Simulation summary

Calculations on CrW2Te2Se4 (Pc) with r2SCAN+rVV10 yield a mass density of 8.22 g/cm3.

Calculations on TiNi7Hg3 (P-3, no. 147) with DFT (r2SCAN) yield a mass density of 11.40 g/cm3, a ΔE vs. competing phases of 175 meV/atom, a cohesion energy of 3.51 eV/atom and a DOS(E_F) of 0.80 per eV per atom.

With r2SCAN+rVV10, we obtain for amorphous Si54Al23Zr23 oxynitride with 9% N (remark: a learned potential made the glass) a ρ of 3.152 g/cm3, a tensile modulus of 93.546 GPa, an average cation coordination number of 4.430, an average bond distance of 1.808 Å and a formation energy E_f of -2.949 eV/atom.

With r2SCAN+U, we obtain for Ca2NiV2O9 (P21/m, no. 11) a mass density of 3.69 g/cm3.